When ZrSn3SSe7 (space group P3m1) is calculated with r²SCAN+D3(BJ)-ATM+SOC, the theoretical smallest direct gap is 1.214 eV.